DFT results

Crystal	Space group	Case	Functional	Remark	Result
RbPrSe2 (10-14)/hexagonal MoTe2 (0001) interface	-	-	r²SCAN+rVV10	-	work of separation 0.327 J/m²; shortest distance across 3.72 Å; interface dipole -0.237 eV
Mg0.9P0.1O1.15/Si stack	-	-	r²SCAN with hybrid band edges	a learned potential made the glass; this method failed its lab check	electron barrier 1.872 eV; hole barrier 3.289 eV
V6WGe	Pm-3	-	DFT-r2SCAN	-	shear modulus 85.0 GPa; Young's modulus 224 GPa; Poisson ratio 0.32; density 8.51 g/cm³; hydrostatic bulk modulus 204 GPa; universal anisotropy index 0.00
ScCoGe3	Cmmm	-	DFT-r2SCAN	-	resistivity times mean free path along worst axis 28.2 ×10⁻¹⁶ Ω m²
CeZnIn	P63/mmc	(11-20) in-plane biaxial strain of +2.25%	PBEsol+SOC	-	magnetic moment 0.27 μB/atom
a-As–Se (47 at.% As and 53 at.% Se)	-	-	DFT-r2SCAN	a learned potential made the glass	static dielectric constant 10.941
PuGa2	P6/mmm	-	DFT-r2SCAN	-	magnetisation 0.97 T; spin polarisation at Fermi level 45 %
LaCuMg2S4	Cmcm	mobile electrons	r²SCAN with spin–orbit coupling	-	highest power factor over relaxation time (300 K) 3.0 ×10¹⁰ W/(m K² s); highest power factor over relaxation time (600 K) 7.6 ×10¹⁰ W/(m K² s); highest power factor over relaxation time (900 K) 12 ×10¹⁰ W/(m K² s)
RbLiHgS2	I-4m2	-	r²SCAN with spin–orbit coupling	-	valence spin splitting 0.00 meV; conduction spin splitting 0.00 meV; conduction spin splitting coefficient α 0.10 eV Å
Ca5As3H	P63/mcm	-	DFT-r2SCAN	-	volume 22.8 Å³/atom
Co3Pd2	P3m1	-	DFT-PBEsol	-	lattice constant a 2.616 Å; lattice constant c 20.77 Å
Na3Cd3ReO8	R-3m	-	DFT-r2SCAN	-	electron mass (in the ab plane) 1.6 m_e; electron mass (along c) 2.6 m_e